First-principles data

With MACE-MPA-0 (machine-learned potential), we obtain for P$_{2}$O$_{2}$S (P$\bar{3}$m1, no. 164) (remark: doubtful: it relaxed to a cell whose proportions differ from the given one's by over 8%) a volume of the conventional unit cell of 70.29 Å³ and a number of atoms in the cell of 5.
Calculations on Cs2KBiBr6 (Fm-3m) with BEEF-vdW yield a volume of the conventional unit cell of 1798 Å³ and a number of atoms in the cell of 40.
Calculations on VS$_{2}$ (P4$_{2}$/mnm, no. 136) with DFT-PBEsol yield a volume of the conventional unit cell (Z = 2) of 100.1 Å³ and a volume per atom of 16.68 Å³.
Calculations on Ag2ScCl7 (C2/c) with r²SCAN+rVV10 yield a volume of the conventional unit cell (40 atoms) of 978.4 Å³.
With DFT-r2SCAN, we obtain for CuCaSi$_{2}$ (Cmcm, no. 63) a volume of the conventional unit cell (16 atoms) of 279.4 Å³.
With HISS, we obtain for Pb$_{3}$Zn$_{2}$S$_{3}$Se$_{2}$ (R$\bar{3}$m, no. 166) a volume of the conventional unit cell (hexagonal axes) of 689.7 Å³ and a number of formula units Z of 3.
Calculations on CoNi (Pm-3m) with HISS yield a volume of the conventional unit cell (Z = 1) of 22.89 Å³.
Calculations on Na2O (P42/mnm) with DFT-PBEsol yield a volume of the conventional unit cell of 99.67 Å³ and a number of formula units Z of 2.
Calculations on Ga$_{3}$BP$_{4}$ (P$\bar{4}$3m, no. 215) with r²SCAN+D3(BJ) yield a volume of the conventional unit cell (8 atoms) of 143.0 Å³.
Calculations on Hg$_{2}$CdMgSe$_{4}$ (Cm, no. 8) with MACE-MPA-0 (machine-learned potential) yield a volume of the conventional unit cell of 477.9 Å³ and a number of formula units Z of 2.
Calculations on luzonite-type InGa3P4 (P-43m) with SCAN yield a volume of the conventional unit cell of 173.3 Å³ and a number of formula units Z of 1.
With DFT-PBEsol, we obtain for ScSH (P$\bar{6}$m2, no. 187) a volume of the conventional unit cell of 35.94 Å³ and a number of atoms in the cell of 3.
Calculations on ordered Sc$_{0.5}$In$_{0.5}$N (P4/mmm, no. 123) with PET-OMat-S (machine-learned potential) yield a volume of the conventional unit cell (4 atoms) of 49.30 Å³.
Calculations on ordered Mg$_{0.5}$Hg$_{0.5}$Se$_{0.75}$Te$_{0.25}$ (P3m1, no. 156) with DFT-PBEsol yield a volume of the conventional unit cell of 233.0 Å³ and a number of atoms in the cell of 8.
With r²SCANh, we obtain for TaLaRa$_{2}$O$_{6}$ (P$\bar{3}$m1, no. 164) a volume of the conventional unit cell of 204.2 Å³ and a number of atoms in the cell of 10.
With PET-OMat-S (machine-learned potential), we obtain for In$_{2}$ZnSe$_{3}$S (Cm, no. 8) a volume of the conventional unit cell of 384.7 Å³ and a number of atoms in the cell of 14.
With SevenNet-l3i5 (machine-learned potential), we obtain for Fe$_{2}$CdSiP (I4mm, no. 107) a volume of the conventional unit cell (Z = 2) of 136.4 Å³.
With r²SCAN+U, we obtain for VAgF$_{6}$ (P4$_{2}$/mcm, no. 132) a volume of the conventional unit cell of 209.9 Å³, a number of formula units Z of 2 and a volume per atom of 13.12 Å³.
With DFT-HSE06, we obtain for ordered Mg$_{0.5}$Zn$_{0.5}$ThN$_{2}$ (Pmm2, no. 25) a volume of the conventional unit cell of 125.1 Å³ and a number of atoms in the cell of 8.
Calculations on ordered Zr$_{0.5}$Ti$_{0.5}$SiO$_{4}$ (I$\bar{4}$m2, no. 119) with PET-MAD-S 1.6+D3(BJ) (machine-learned potential) yield a volume of the conventional unit cell (24 atoms) of 246.5 Å³ and a volume per atom of 10.27 Å³.
With rev-vdW-DF2, we obtain for WTiS3Se (P3m1) a volume of the conventional unit cell (6 atoms) of 113.7 Å³.
With DFT-r2SCAN, we obtain for MoTi$_{2}$ (Cmcm, no. 63) a volume of the conventional unit cell (Z = 4) of 196.7 Å³ and a volume per atom of 16.39 Å³.
With MACE-MPA-0 (machine-learned potential), we obtain for CdPt$_{2}$Sc (P4/mmm, no. 123) a volume of the conventional unit cell of 70.23 Å³ and a number of atoms in the cell of 4.
Calculations on CsGaSn2Te6 (P1) with r²SCAN+rVV10 yield a volume of the conventional unit cell (10 atoms) of 380.2 Å³ and a volume per atom of 38.02 Å³.